Task: estimate the r²SCAN result for triclinic Y3CuSe6 in P-1.
Answer: calculated band gap Eg 0.0 eV

Q: What does r²SCAN give for orthorhombic PtF4 (platinum tetrafluoride) in P212121?
A: The calculated band gap Eg is 1.5 eV.

Q: What does r²SCAN give for tetragonal Pd4Au3Sb in I4/mmm?
A: The calculated band gap Eg is 0.0 eV.

Task: estimate the HSE result for monoclinic Li2Tl2NpSe4 in C2/m.
Answer: calculated band gap Eg 1.6 eV

Task: estimate the r²SCAN result for monoclinic Ta6C5 in C2/m ((001) biaxial strain, ε = -2%).
Answer: calculated band gap Eg 0.0 eV

Task: estimate the HSE result for rhombohedral Sr3BiO6 in R-3.
Answer: calculated band gap Eg 0.3 eV

Q: What does r2SCANh give for orthorhombic BaPdS2 in Cmcm?
A: The calculated band gap Eg is 1.1 eV.

Task: estimate the r²SCAN result for tetragonal Mn5Sn7 in I4mm.
Answer: calculated band gap Eg 0.0 eV